Computed values

With r²SCAN, we obtain for Ga₁₂Al₆Ge (gallium aluminum germanide) in R-3 a 4s-projected electron count per Ge site in the occupied bands of 1.4, a Ge 4s-band center vs. E_F (occupied states) of -8.09 eV, a 4p-projected electron count per Ge site in the occupied bands of 2.5 and a Ge 4p-band center vs. E_F (occupied states) of -3.62 eV.
With r²SCAN, we obtain for Ca₄SeS₃ in P2/c (600 K) a phonon frequency at which cumulative κ_lat reaches 50% of the total of 67 cm-1 and a phonon frequency at which cumulative κ_lat reaches 90% of the total of 163 cm-1.
Calculations on FrHgF₅ (francium mercury fluoride) in Imma with r²SCAN yield an electric field gradient V_zz at Fr of -7.76 ×10²¹ V/m² and an EFG asymmetry (Fr) of 0.43.
Calculations on YCoTeO6 in P-31c with r2SCAN+U shifted to the HSE06 gap yield an ordinary-ray index of refraction at a wavelength of 589 nm of 2.06 and an index of refraction for c-polarized light (589 nm) of 1.97.
With HSE, we obtain for Cs₂GaTiBr₆ (cesium gallium titanium bromide) in Immm a computed min. direct gap of 2.44 eV.
With r²SCAN, we obtain for ZrZnGe (zirconium zinc germanide) in Pnma an electric field gradient V_zz at Zr of -3.71 ×10²¹ V/m², an EFG asymmetry (Zr) of 0.11, a magnitude of e²qQ/h at the Zr site of 15.8 MHz, a frequency of the uppermost Zr NQR line of 4.73 MHz, an electric field gradient V_zz at Zn of 2.91 ×10²¹ V/m² and an EFG asymmetry (Zn) of 0.31.
Calculations on intermetallic Rh₂SnBi in P-6m2 with r²SCAN yield a N(E_F) with SOC of 0.46 per eV per atom.
Calculations on intermetallic NbAg₄ in I4/m (biaxially strained by -3% in the (001) plane) with GGA-PBEsol (remark: without LO-TO splitting) yield a highest phonon wavenumber at q = 0 (without LO–TO splitting) of 201 cm-1.
Calculations on CdB2GeO6 in R-3 with DFT-LDA yield a c13 of 113.9 GPa, a c33 of 190.0 GPa, a c44 of 54.10 GPa, a polycrystalline Poisson's ratio ν (Hill average) of 0.310, a longitudinal sound speed in the polycrystalline material of 7.224 km s⁻¹ and a transverse wave speed c_T in a polycrystalline solid of 3.790 km s⁻¹.
Calculations on boron arsenide (110) [F-43m] grown on MgRh₂O₄(110) [Fd-3m] with r2SCAN+rVV10 yield an interfacial work of separation of 2.46 J m-2, a shortest interatomic distance across the interface of 1.39 Å and an interfacial dipole of 0.23 eV.
With PBEsol+DMFT, we obtain for the (110) surface of IrRhCoAl3 in P4mm (4.2 Å film) a largest screened d-shell local moment in the paramagnetic phase of 0.880 μ_B, a largest instantaneous d-shell magnetic moment of 1.532 μ_B and a mass enhancement m*/m of 2.346.
Calculations on BaSr2Al2As4 in C2/m with HSE yield a computed min. direct gap of 0.98 eV and a computed band gap in the presence of spin-orbit coupling of 0.81 eV.
Calculations on the point defect Zn_{Ga} in MgGa₂GeN₄ in I-42m with HSE (remark: further charges may be stable) yield a charge-state transition level (0/-) referenced to the VBM of 0.53 eV and a charge-state transition level (0/-) under the CBM of 2.90 eV.
Calculations on Ag in Fm-3m (+1.5% biaxial strain in the (110) plane) with PET-OMAD-S (machine-learned potential) yield an E_strain of 4.021 meV per atom and a mean in-plane normal stress in the tension-positive convention of 2.559 GPa.
Calculations on ZnSiN₂ (zinc silicon nitride) in I-42d (300 K) with r²SCAN yield a Λ_median of heat-carrying phonons of 640 nm, a median group velocity v_g of the heat carriers of 4.9 km s⁻¹ and a median phonon scattering time for heat-carrying modes of 97 ps.
With HSE, we obtain for Ni2FeGeO6 in P1 a computed band gap of 2.05 eV.
Calculations on MgBeSi₂P₄ in I-4 with r²SCAN yield a volume per atom of 18.8 Å^3/atom.
Calculations on rutile germanium dioxide with r²SCAN yield an electron effective mass in the ab plane of 0.30 m₀ and an electron effective mass along c of 0.23 m₀.
Calculations on TiRuP in Pnma with r²SCAN (remark: metallic, and in good metals electrons carry most of the heat) yield a B/G of 2.11, a longitudinal sound velocity of 7.22 km s⁻¹, a transverse sound velocity of 3.89 km s⁻¹, an average elastic wave velocity v_m of 4.34 km s⁻¹, a Debye temperature T_D of 541 K and a κ_ph,min of 1.5 W/m-K.
Calculations on Ba3MgAg2 in P4/mmm with PET-MAD-S 1.6 (machine-learned potential) yield a volume per atom of 35.7 Å^3/atom.
Calculations on intermetallic ZnGa₂Al₄ in R-3m with r²SCAN yield an interband imaginary permittivity ε″ at 3 eV of 6.8 and an interband imaginary permittivity ε″ at 5 eV of 1.2.
Calculations on CB electrons in CdC₂O₄ (cadmium oxalate) in P2₁/c with r2SCAN+SOC yield a max. power factor/τ (T = 300 K) of 15 ×10¹⁰ W/(m K² s), a max. power factor/τ (T = 600 K) of 27 ×10¹⁰ W/(m K² s) and a max. power factor/τ (T = 900 K) of 30 ×10¹⁰ W/(m K² s).
Calculations on Sr₂GeSi in P2₁/m with r²SCAN yield a R(450 nm) of 40 %, a R(550 nm) of 42 %, a R(633 nm) of 35 % and a R(650 nm) of 34 %.
Calculations on non-crystalline Sn₁₁As₁₄Te₇₅ (at.%) with r2SCAN+rVV10 (remark: a learned potential made the glass) yield a mass density ρ_m of 5.722 g/cm³, an elastic modulus of 20.380 GPa, an average CN of 2.637, a mean bond length of 2.838 Å and a formation energy of 0.056 eV per atom.
Calculations on intermetallic Sc₂PtAu in P4/mmm with r²SCAN yield a spectral extent of optical hyperbolicity of 0.00 eV and a mean imaginary part of the interband dielectric function from 800 to 2500 nm of 10.
Calculations on Al₂PAs in R-3m with PET-OMat-S (machine-learned potential) yield a bulk modulus of 89 GPa.
Calculations on Ga substituting for Si (site 2 of 5) in SnSi5 in Cmc21 (1 in 30) with HSE yield a DOS within ~0.4 eV of E_F of 0.062 states/eV per atom.
With r²SCAN, we obtain for Chevrel phase MgMo₆S₈ a shortest Mg–S distance of 2.42 Å and a shortest Mo–S distance of 2.42 Å.
With HSE, we obtain for Ba2SrMg in F-43m a Hill shear modulus of 7.66 GPa, a Hill Young's modulus E_H of 18.81 GPa, a c11 of 16.52 GPa, a c12 of 9.02 GPa, a c44 of 12.31 GPa and a polycrystalline Poisson's ratio ν (Hill average) of 0.228.
With PET-MAD-S 1.6 (machine-learned potential), we obtain for Mo₂VSi₂ (molybdenum vanadium silicide) in P4/mbm a volume per atom of 13.9 Å^3/atom.
Calculations on GdFe₂Si₂ (gadolinium iron silicide) in I4/mmm with r²SCAN yield a magnetic moment of 2.42 μB per atom.
Calculations on intermetallic ZrPtIn in P-62m with GGA-PBEsol yield a DOS within ~0.2 eV of E_F of 0.310 states/eV per atom, a Hill shear modulus of 66.64 GPa, a Hill Young's modulus E_H of 175.1 GPa, a c11 of 254.1 GPa, a c12 of 116.4 GPa and a c13 of 124.8 GPa.